Simulation summary

Task: estimate the HSE06 result for CuNbO₃ in C2/m.
Answer: cell volume V 561.4 Å³, number of formula units Z 8 and volume per atom 14.04 Å³

Q: What does r²SCAN give for CrMn₂Fe₆ in C2/m?
A: The cell volume V (18 atoms) is 221.6 Å³ and the volume per atom is 12.31 Å³.

Task: estimate the MACE-MPA-0 (machine-learned potential) result for U₂PN₂ in I4/mmm.
Answer: cell volume V 160.5 Å³ and number of atoms in the cell 10

Q: What does r²SCAN give for V₃C₂ in C2/m?
A: The cell volume V is 309.0 Å³, the number of formula units Z is 6 and the volume per atom is 10.30 Å³.

Task: estimate the PBEsol result for GaBAs₂ in R3m.
Answer: cell volume V (hexagonal axes, 12 atoms) 215.1 Å³ and volume per atom 17.93 Å³

Task: estimate the HSE06 result for La₆MnZnN₂ in I4/mmm (remark: doubtful).
Answer: cell volume V 511.1 Å³ and number of atoms in the cell 20

Q: What does r²SCAN give for Hf₂TaAg in P4/mmm?
A: The cell volume V is 79.64 Å³ and the number of atoms in the cell is 4.

Task: estimate the PBEsol result for SrScFe4Ge4 in C2/m.
Answer: cell volume V 314.3 Å³, number of atoms in the cell 20 and volume per atom 15.72 Å³

Q: What does r²SCAN give for La₂Pd₄Sn₃ in Cmce?
A: The cell volume V (Z = 4) is 783.4 Å³ and the volume per atom is 21.76 Å³.

Q: What does r2SCAN+rVV10 give for Cs₂HfTe₃ in Cmcm?
A: The cell volume V (24 atoms) is 1228 Å³.

Q: What does rVV10 give for InGaS2Se in Cmc21?
A: The cell volume V (20 atoms) is 485.4 Å³.

Task: estimate the MACE-MPA-0 (machine-learned potential) result for Ru₂Ti₃ in I4/mmm.
Answer: cell volume V (Z = 2) 148.5 Å³

Task: estimate the r²SCAN result for WMo2Ni2 in I4mm.
Answer: cell volume V 136.3 Å³, number of formula units Z 2 and volume per atom 13.63 Å³

Task: estimate the r2SCANh result for CuZn2InSe4 in I-42m.
Answer: cell volume V (16 atoms) 377.3 Å³ and volume per atom 23.58 Å³

Q: What does HSE06 give for Y₃ScAl₄O₁₂ in Pm?
A: The cell volume V (20 atoms) is 198.7 Å³ and the volume per atom is 9.933 Å³.

Task: estimate the LDA result for GaAl₂B₂P₅ in Imm2.
Answer: cell volume V (20 atoms) 323.0 Å³ and volume per atom 16.15 Å³

Task: estimate the PBEsol result for MgSiSb2 in I-42d.
Answer: cell volume V (16 atoms) 480.1 Å³

Task: estimate the LDA result for B2 ScAl in Pm-3m.
Answer: cell volume V 36.18 Å³ and number of formula units Z 1

Task: estimate the rev-vdW-DF2 result for corundum-type titanium(III) oxide.
Answer: cell volume V (hexagonal axes, Z = 6) 310.5 Å³ and volume per atom 10.35 Å³

Task: estimate the r2SCAN+U result for BaFe4O5 in Immm.
Answer: cell volume V 244.4 Å³ and number of formula units Z 2

Task: estimate the PBEsol result for Mn₃Co₃Sn₂ in P-4m2.
Answer: cell volume V 106.7 Å³, number of atoms in the cell 8 and volume per atom 13.34 Å³

Q: What does r²SCAN give for Ca3In2P4 in Pnnm?
A: The cell volume V (18 atoms) is 431.1 Å³.

Task: estimate the r²SCAN result for Dy₃BiGe₃S₁₂ in Cc.
Answer: cell volume V (Z = 4) 1670 Å³

Q: What does SevenNet-0 (machine-learned potential) give for Ba₂SnTiO₆ in P4/mmm?
A: The cell volume V (10 atoms) is 138.9 Å³.